Fe3Sn [P63/mmc, No. 194], at the lattice parameters of Fe3Ga by PBEsol+DMFT => Sommerfeld constant 90.88 mJ/(mol K²)
(110) TaFe surface [Pm-3m, No. 221], film 8.6 angstroms in thickness by PBEsol+DMFT => Sommerfeld constant 6.554 mJ/(mol K²)
Ni3P, (001) film, about 10 Å thick by PBEsol+DMFT => Sommerfeld constant 6.916 mJ/(mol K²)
YTiInGa [F-43m] by PBEsol+DMFT (remark: not the ground state) => Sommerfeld constant 25.144 mJ/(mol K²)
ScRhAu2 [I4/mmm, No. 139] by PBEsol+DMFT => Sommerfeld constant 2.908 mJ/(mol K²)
Ta5Co [P2/m, No. 10] by PBEsol+DMFT => Sommerfeld constant 19.998 mJ/(mol K²)
Co7Cu [Fm-3m, No. 225] by PBEsol+DMFT => Sommerfeld constant 191.52 mJ/(mol K²)
(001) Ni8Sb surface [I4/mmm, No. 139], film 7.2 angstroms in thickness by PBEsol+DMFT => Sommerfeld constant 162.72 mJ/(mol K²)